First-principles data

formula & space group & functional & result \\
\hline
Sn$_2$Te$_2$Se & #166 & r2SCAN+rVV10 & bare Drude plasma energy 3.45 eV; minimum unscreened plasma energy over polarizations 3.13 eV; lowest plasmon frequency 15.85 eV; fraction of incident sunlight absorbed by an opaque specimen 53 %; visible light transmittance of a 10 nm film 37 %; width of the hyperbolic frequency range 0.00 eV \\
Ag$_3$SF$_6$ & #36 & r2SCAN+rVV10 & L* 48; CIE 1976 a* coordinate 2; b* -7; chroma C* 7 \\
CoAl(110)/TaN-ended ε-TaN-structured TaN(0001) interface & - & r2SCAN+rVV10 & W$_{sep}$ 2.68 J/m2; interfacial work of adhesion (bounded above by 2γ of the metal) 2.68 J/m2; Young's contact angle 90 deg; equilibrium interfacial distance d$_0$ 1.81 Å \\
Ni$_7$InSb$_2$ & #139 & r²SCAN & unscreened plasma frequency 4.13 eV; rms Fermi velocity ⟨v_F²⟩^(1/2) 4.39 ×10⁵ m/s; ρ$_0$ × λ 14.2 ×10⁻¹⁶ Ω m²; minimum plasma frequency 3.84 eV; plasma frequency along the direction where it is highest 4.66 eV; resistivity–mean free path product along the best axis 11.5 ×10⁻¹⁶ Ω m² \\